DFT results

## SrCs2F4 (I4/mmm)
r2SCAN0 results
magnetic moment: 0.00 μB/formula unit

## Na7P5O16 (P1)
r2SCAN+rVV10 results
magnetic moment: 0.00 μB/formula unit

## Hf2FeLiO6 (Amm2)
DFT-r2SCAN results
remark: not the ground state
magnetic moment: 5.0 μB/formula unit

## SrMnSb2 (P4/nmm)
DFT-r2SCAN results
remark: not the ground state
magnetic moment: 4.08 μB/formula unit

## zirconium monoiodide (ZrI) (P4/nmm)
rev-vdW-DF2 results
magnetic moment: 0.00 μB/formula unit

## gamma-lithium metaborate
DFT-r2SCAN results
magnetic moment: 0.00 μB/formula unit

## Zn2YNaS4 (P-3m1)
r2SCAN+rVV10 results
magnetic moment: 0.00 μB/formula unit

## PtCo2Rh3Al6 (Cmmm)
GAM results
remark: another spin order may be lower
magnetic moment: 1.43 μB/formula unit

## AlZnPt2Co2Hf2 (P-4m2)
DFT-r2SCAN results
magnetic moment: 0.00 μB/formula unit

## HfTiOs2 (Fm-3m)
DFT-r2SCAN results
magnetic moment: 0.00 μB/formula unit

## MgAl2As2 (P63/mmc)
DFT-r2SCAN results
magnetic moment: 0.00 μB/formula unit

## PbPt2Sr5 (I4/mcm)
DFT-r2SCAN results
magnetic moment: 0.00 μB/formula unit

## Al8Fe4Y (I4/mmm)
RPBE results
magnetic moment: 5.43 μB/formula unit

## double perovskite WCrCa2O6
r2SCAN+U results
remark: the magnetic order is undecided
magnetic moment: 2.0 μB/formula unit

## Mn3PtCo2Sb3 (P3m1)
DFT-PBE results
remark: another spin order may be lower
magnetic moment: 10.05 μB/formula unit

## VCuF3 (P3)
r2SCAN+U results
magnetic moment: 1.77 μB/formula unit